Simulation summary

| compound | space group | case | functional | remark | result |
|---|---|---|---|---|---|
| Sr3Al3Ge2SbO14 | P321 | Li on Sr's site | r2SCAN with HSE06 band edges | further charges may be stable | number of unpaired electrons (q = 0) 1; number of unpaired electrons (q = -1) 0.00 |
| LaSbO4 | P21/c | interstitial La | r2SCAN with HSE06 band edges | - | number of unpaired electrons (q = +3) 0.00; number of unpaired electrons (q = +2) 1; number of unpaired electrons (q = +1) 0.00 |